First-principles data

According to DFT (r2SCAN), MnOs3Sc2 (space group P63/mmc) has a unit cell volume (12 atoms) of 195.2 Å³. At the BLYP level, alpha-B2Mo shows a cell volume (3 atoms) of 27.45 Å³.